Calculated properties

crystal, functional, computed VBM–CBM gap [eV], observed
monoclinic In2Ge2O7, optB86b-vdW, 1.74, band gap 4.43 eV